Computed values

Calculations on SrMgIrGe2 (I-4m2) with r2SCAN yield a Fermi-level DOS including spin-orbit effects of 0.66 per eV per atom. With r2SCAN, we obtain for Pu2MnSi2 (C2/m) a Fermi-level DOS including spin-orbit effects of 0.91 per eV per atom.